Computed values

Within r2SCANh, LiLaBi2 (space group P4/nmm) is found to have a volume of the unit cell of 229.1 Å³ and a number of atoms in the cell of 8.